Computed values

formula; symmetry; system; theory; remark; result; expt.
Co2F5; P-1; -; HSE06 hybrid DFT; -; theoretical least direct gap 3.01 eV; -
Cd1 O3 Sr2; Imm2, orthorhombic; -; r2SCAN meta-GGA; -; "lowest optical phonon at the zone centre (negative if imaginary) 34.71 cm⁻¹; mean electronic relative permittivity 4.247; long-wavelength refractive index (mean over directions) 2.061"; -
As1 Be2 N3; Cmc21, orthorhombic; -; PET-OMat-S (machine-learned potential); -; lowest optical phonon at the zone centre (negative if imaginary) 204.4 cm⁻¹; -
Br6 Li1 Rb2 V1; C2/m, monoclinic; -; r2SCAN+U+rVV10 shifted to the HSE06 gap; -; "refractive index at long wavelengths 1.85; electronic permittivity 3.42; refractive index at 589 nm 1.91; birefringence at long wavelengths 0.022; birefringence at 589 nm 0.034; Abbe number 14"; -
ordered Ga0.5Al0.5Sb; P-4m2, tetragonal; Ga 2p3/2 photoelectron line; HSE06 hybrid DFT; -; binding energy from the valence band top 1113.80 eV; -
Ag2 Cl4 Hg1; I-4, tetragonal; -; r2SCAN+rVV10 shifted to the HSE06 gap; -; "refractive index at long wavelengths 2.05; electronic permittivity 4.21; refractive index at 589 nm 2.16; birefringence at long wavelengths 0.175; birefringence at 589 nm 0.198; onset of direct absorption at 1 per μm 2.72 eV"; -
amorphous Si62Ge24B14 oxide; -; -; r2SCAN+rVV10; a learned potential made the glass; "Cahill-Pohl minimum thermal conductivity at 300 K 0.90 W/(m K); Cahill-Pohl minimum thermal conductivity at high temperature 1.0 W/(m K); longitudinal speed of sound 5.09 km/s; transverse speed of sound 2.94 km/s"; -
C5 Mo2 Si2 Ti1; R3m, rhombohedral; (0001) plane strained biaxially by -2%; r2SCAN meta-GGA; -; theoretical band gap 0.00 eV; -
O1 Sn1; Pmn21, orthorhombic; C incorporated on the O sublattice; r2SCAN+rVV10 with HSE06 band edges; -; "unpaired electrons (charge +3) 1; unpaired electrons (charge +1) 1; unpaired electrons (charge 0) 2; unpaired electrons (charge -1) 1; unpaired electrons (charge -2) 0.00"; -
wurtzite-stannite Cu2ZnSiSe4; -; -; HSE06 hybrid DFT; -; theoretical band gap 1.71 eV; band gap 2.15 eV (wurtz-stannite, indirect, E perpendicular to c, extrapolated to 0 K)
Ni5 Pb1; R32, rhombohedral; -; HSE06 hybrid DFT; "doubtful: the run may have ended in a false, metastable or unconverged electronic or spin state; without LO-TO splitting"; top optical phonon 478 cm⁻¹; -
amorphous HfO2–ZrO2–Al2O3 (63.8 mol% HfO2, 29.8 mol% ZrO2, 6.4 mol% Al2O3); -; -; r2SCAN+rVV10; a learned potential made the glass; "electronic dielectric constant 4.41; static dielectric constant 22.0"; -
orthorhombic LaGaO3; Pnma, orthorhombic; -; Boltzmann equation in r2SCAN; -; "share of the lattice thermal conductivity that is tunnelling between modes at 300 K by the Boltzmann equation in r2SCAN 13.00 %; ratio of the best direction's lattice thermal conductivity to the worst's at 300 K by the Boltzmann equation in r2SCAN 1.39; lattice thermal conductivity in its worst direction at 300 K by the Boltzmann equation in r2SCAN 3.86 W/(m K); mean width of the phonons, as a share of their frequency, in r2SCAN at 300 K 3.0 %; mean lattice thermal conductivity at 300 K by the Boltzmann equation in r2SCAN 4.69 W/(m K)"; -
Al1 Cu1 Ni1 Ti1; F-43m, cubic; -; DFT (PBEsol); -; energy of formation -0.50 eV per atom; -
δ-Pd2Al3; -; -; HSE06 hybrid DFT; -; lowest optical phonon at the zone centre (negative if imaginary) 148.4 cm⁻¹; -
Co (0001)–1L-PtSe2 interface; -; -; r2SCAN+rVV10; -; "unrelaxed work of separation 1.50 J/m²; spacing 2.22 Å; work function of the contact 5.10 eV; change of vacuum level on adding the sheet -0.113 eV"; -
Cs1 Fe1 P2 S7; C2, monoclinic; -; r2SCAN+rVV10; -; "electron density of states mass 6.1 m_e; effective density of conduction states at 300 K 3.8e+20 per cm³; distance to the next conduction band of its spin 0.13 eV; hole mass 2.9 m_e; hole density of states mass 2.5 m_e; effective density of valence states at 300 K 9.6e+19 per cm³"; -
Co1 Ni1 Rh1 Ta1; Pmmm, orthorhombic; -; r2SCAN with spin–orbit coupling; -; orbital moments (spins along c, Rh) 0.010 μB; -
double perovskite Ba2LuIrO6(100) surface; -; outermost layer O, subsurface 2 Ba and, on the other side, outermost layer LuIrO4, subsurface O; r2SCAN meta-GGA; -; "mean surface energy 1.23 J/m²; mean tensile surface stress averaged over directions 1.3 N/m"; -
Y1 Zn4; Cmcm, orthorhombic; -; r2SCAN meta-GGA; -; "plasma frequency 4.86 eV; rms Fermi velocity 6.35 ×10⁵ m/s; resistivity times mean free path 14.5 ×10⁻¹⁶ Ω m²; lowest plasma frequency 4.55 eV; highest plasma frequency 5.01 eV; resistivity times mean free path along best axis 13.9 ×10⁻¹⁶ Ω m²"; -
Cd1 O4 U1; R-3m, rhombohedral; -; HSE06 hybrid DFT; -; theoretical band gap 3.53 eV; -
Gd3 Lu13 O24; C2, monoclinic; -; r2SCAN meta-GGA; -; "electrons per atom (filled shells, Gd 5d) 1.2; band centre from the valence band top (filled shells, Gd 5d) -2.54 eV; electrons per atom (filled shells, Gd 4f) 7.1; band centre from the valence band top (filled shells, Gd 4f) -2.00 eV; electrons per atom (filled shells, Lu 5d) 1.2; band centre from the valence band top (filled shells, Lu 5d) -2.55 eV"; -
F1 La1 Mg1 O4 Si1; C2/c, monoclinic; -; r2SCAN+rVV10; -; energy above competing phases -12 meV/atom; -
O2 Si1; C2221, orthorhombic; free carriers (electrons); HSE06 with spin–orbit coupling; -; "Seebeck coefficient at 600 K (doping 1e+18 per cm³) -506 μV/K; Seebeck coefficient at 600 K (doping 1e+19 per cm³) -310 μV/K; Seebeck coefficient at 600 K (doping 1e+20 per cm³) -133 μV/K"; -